Calculated properties

Bi12 O20 Sn1 in I23, Ga_Sn / the study of a defect (r2SCAN, along one configuration coordinate) / full width at half maximum of the defect emission at 300 K 0.53 eV / Huang–Rhys parameter S of the defect center 15.2